{"compound": "B₂CoMn₂", "space_group": "Cmmm, orthorhombic", "method": "r2SCAN", "net spin moment [μ_B/atom]": 1.39}